Computed values

tetragonal ZrPd2 (I4/mmm), (110) surface plane, outermost layer ZrPd2, subsurface ZrPd2 by r2SCAN -> mean of the two principal surface stresses (tension positive) 1.2 N/m
rhombohedral Ag3PdF8 (R-3m), (01-12) surface plane, outermost layer half a layer of Ag, subsurface F by r2SCAN -> mean of the two principal surface stresses (tension positive) 0.3 N/m
monoclinic Sc5SbTe5 (C2/m), (010) surface plane, outermost layer Sc5SbTe5, subsurface Sc5SbTe5 by r²SCAN+rVV10 -> mean of the two principal surface stresses (tension positive) 1.1 N/m
tetragonal AgIn2AsSe2 (I-4m2), (001) surface plane, outermost layer half a layer of Ag, subsurface Se by r²SCAN+rVV10 -> mean of the two principal surface stresses (tension positive) 0.2 N/m